- LaIrO$_{4}$ (space group No. 14), (10$\bar{2}$) face: r²SCAN work function 5.2 eV
- FeSn$_{3}$(PO$_{4}$)$_{6}$ (space group No. 146): r2SCAN+U average Fe Bader charge 2.08 e, average Sn Bader charge 2.80 e, average P Bader charge 3.92 e, average O Bader charge -1.42 e